Calculated properties

cubic ZrOS(110) covered by hexagonal TaB2(0001) | r2SCAN+rVV10 | shortest distance across 2.16 Å | interface dipole 0.71 eV
Ca2Co4B4ON in Cmmm, uniaxial strain ε = +1.2% along [100] | CHGNet 0.3.0 (machine-learned potential) | lowest optical phonon at the zone centre (negative if imaginary) -140.5 cm⁻¹
Sr3Mn2ZrO9 in P-3m1 | r2SCAN+U | energy of formation -2.92 eV/atom
Sn2SbTe in I41/amd | r2SCAN+rVV10 | states at the Fermi level per eV per atom of its element (Sn 5s) 0.14 | states at the Fermi level per eV per atom of its element (Sn 5p) 0.20 | states at the Fermi level per eV per atom of its element (Sb 5s) 0.024 | states at the Fermi level per eV per atom of its element (Sb 5p) 0.44 | states at the Fermi level per eV per atom of its element (Te 5s) 0.015 | states at the Fermi level per eV per atom of its element (Te 5p) 0.28